Computed values

Calculations on titania(B) with BEEF-vdW yield a unit cell volume of 295.6 Å³, a number of atoms in the cell of 24 and a volume per atom of 12.32 Å³.

Calculations on wurtzite-stannite Li2CdGeS4 with vdW-DF-cx yield a unit cell volume of 338.9 Å³ and a number of atoms in the cell of 16.

With PET-OMAD-S (machine-learned potential), we obtain for Rh3Au in No. 65 a unit cell volume of 114.2 Å³ and a number of atoms in the cell of 8.

Calculations on LaNi2SbP in No. 129 with r2SCAN meta-GGA yield a unit cell volume (10 atoms) of 179.5 Å³.

Calculations on Ge6O in No. 162 with DFT (PBEsol) yield a unit cell volume (Z = 1) of 118.9 Å³.

With r2SCAN meta-GGA, we obtain for K4Ge4As2SbP in No. 8 a unit cell volume of 670.8 Å³, a number of formula units Z of 2 and a volume per atom of 27.95 Å³.

With r2SCAN meta-GGA, we obtain for La4IrGe in No. 11 a unit cell volume of 370.0 Å³, a number of formula units Z of 2 and a volume per atom of 30.83 Å³.

With PET-MAD-S 1.6 (machine-learned potential), we obtain for Cd3Zn2SeTe4 in No. 160 a unit cell volume (hexagonal axes) of 935.7 Å³, a number of atoms in the cell of 30 and a volume per atom of 31.19 Å³.